zirconium gallium sulfide (Zr4Ga2S) (space group C2/m)
functional: r2SCAN
elastic constant (C46): 17.7 GPa

Zr3S2Se4 (space group P-3m1)
functional: LDA
volume: 22.9 Å³ per atom

Na3CuCl4 (space group I-42m)
functional: mBEEF
theoretical smallest direct gap: 2.447 eV

tetragonal AgYTe2 (100) on hexagonal MoSe2 (0001)
functional: r2SCAN+rVV10
work of separation: 0.190 J/m²
shortest distance across: 3.61 Å
interface dipole: -0.109 eV

C (space group Fd-3m), sodium substitutional
functional: DD-RSH-CAM
transition level above valence band (+1/0): 1.94 eV
transition level below conduction band (+1/0): 3.64 eV
transition level above valence band (0/-1): 3.62 eV
transition level below conduction band (0/-1): 1.96 eV
transition level above valence band (-1/-2): 4.37 eV
transition level below conduction band (-1/-2): 1.21 eV

I4/mmm VNi3(001) on F-43m CdS(110)
functional: r2SCAN+rVV10
remark: this method failed a lab check: work of separation
work of separation: 2.34 J/m²

Y9In3N2 (space group P-3m1)
functional: r2SCAN
hydrostatic bulk modulus: 71.6 GPa

calcium lanthanum niobium oxide (Ca2LaNbO6) (space group C2/m)
functional: MACE-MPA-0 (machine-learned potential)
bulk modulus: 123 GPa

La-Cu-Al compound LaCu2Al4 (space group Pnma)
functional: r2SCAN
volume: 17.8 Å³ per atom

ordered Ga0.5Al0.5Sb (space group R3m)
functional: HSE06
theoretical least direct gap: 1.05 eV
theoretical band gap with spin-orbit coupling: 0.82 eV

sodium silver gold sulfide (Na2AgAuS2) (space group P-6m2)
functional: HSE06
remark: without LO-TO splitting
top optical phonon: 225 cm⁻¹

ordered Cd0.75Zn0.25O (space group P-43m)
functional: r2SCAN
energy above hull: 85 meV/atom
cohesive energy: 3.27 eV/atom
density: 6.45 g/cm³

gadolinium indium silicide (Gd3InSi) (space group Cmmm)
functional: r2SCAN
volume: 27.0 Å³ per atom

ordered SrZr0.5Ti0.5O3 (space group P4mm)
functional: r2SCAN shifted to the HSE06 gap
refractive index at long wavelengths: 2.06
electronic permittivity: 4.26
refractive index at 589 nm: 2.12
birefringence at long wavelengths: 0.000
birefringence at 589 nm: 0.005
Abbe number: 27

Sc-Cr-Pd compound Sc2CrPd9 (space group P4/mmm)
functional: r2SCAN
bulk modulus: 160 GPa

Zr-Mn-Ir compound Zr2MnIr (space group P4/mmm)
functional: r2SCAN
sizes of spin moments (with spin-orbit coupling, Zr): 0.39 μB
sizes of spin moments (with spin-orbit coupling, Mn): 3.20 μB
sizes of spin moments (with spin-orbit coupling, Ir): 0.29 μB
net spin moment (with spin-orbit coupling): 2.16 μB per formula unit

WC-type NbN (space group P-6m2), [11-20]–[1-100] shear strain: +1.5%
functional: SevenNet-l3i5 (machine-learned potential)
lowest optical phonon at the zone centre (negative if imaginary): 433.7 cm⁻¹

barium calcium zinc telluride (BaCaZnTe3) (space group Cmcm), conduction-band electrons
functional: HSE06 + SOC
highest power factor over relaxation time (300 K): 3.9 ×10¹⁰ W/(m K² s)
highest power factor over relaxation time (600 K): 12 ×10¹⁰ W/(m K² s)
highest power factor over relaxation time (900 K): 22 ×10¹⁰ W/(m K² s)

calcium palladium silver germanide (CaPdAgGe2) (space group I-4m2)
functional: r2SCAN
elastic constant (C11): 133 GPa
elastic constant (C12): 44.3 GPa
elastic constant (C13): 75.0 GPa
elastic constant (C33): 140 GPa
elastic constant (C44): 34.4 GPa
elastic constant (C66): 22.2 GPa

NaBiWTeO8 (space group I-4)
functional: r2SCAN
energy of formation: -1.68 eV per atom

Li2Co3NbO8 (space group P63mc)
functional: HSE06
theoretical least direct gap: 3.52 eV

HfZn (space group Cmcm)
functional: r2SCAN
mean Bader basin volume (Hf): 17.3 Å³
mean Bader basin volume (Zn): 18.9 Å³

strontium zinc bismuth hydride (SrZnBiH) (space group P3m1)
functional: optPBE-vdW
volume: 23.2 Å³ per atom

NdRu2Ge2 (space group I4/mmm), (001) surface, ending in half a plane of Nd over Ge
functional: r2SCAN
outer atoms move out from slab middle (Nd): -0.48 Å

TiTa2Mo5 (space group I4/mmm)
functional: PBEsol
theoretical band gap: 0.00 eV

Cs4PaSe4 (space group I-42m)
functional: r2SCAN+rVV10 shifted to the HSE06 gap
refractive index at 589 nm (across c): 1.93
refractive index at 589 nm (along c): 1.94

manganese titanium sulfide (MnTi2S4) (space group C2/m)
functional: r2SCAN
net moment: 0.43 μB per atom

Mg4Pd2Sn3 (space group C2/m)
functional: r2SCAN
mean Bader charge (Mg): 1.53 e
mean Bader charge (Pd): -1.63 e
mean Bader charge (Sn): -0.95 e

B2 PdBe(111) surface, top layer a half layer of Pd, then Be
functional: r2SCAN
outer atoms move out from slab middle (Pd): -0.22 Å

La-Pt-Ga compound La4PtGa12 (space group Im-3m)
functional: r2SCAN
energy of formation: -0.66 eV per atom

BaSiO3 (space group C2/c), (110) surface, ending in half a plane of Ba over O, O, Ba and Si
functional: r2SCAN
surface energy: 0.67 J/m²

BaAu2GeS2Se2 (space group P2_12_12), same cell size and shape as SrAu2GeS2Se2
functional: M06-2X
theoretical smallest direct gap: 3.940 eV